DFT results

PbS [Immm] | G0W0 with spin-orbit coupling | calculated band gap 1.14 eV; vs expt.: PbS (phase not stated): band gap = 0.41 eV (direct, bulk)
PdPtP$_{4}$ [P2$_{1}$/c] | HSE | calculated band gap 0.67 eV
Na$_{7}$Li$_{5}$O$_{6}$ [C2] | HSE | calculated band gap 4.28 eV
MgIn2S4 [P3m1] | r²SCAN | calculated band gap 0.11 eV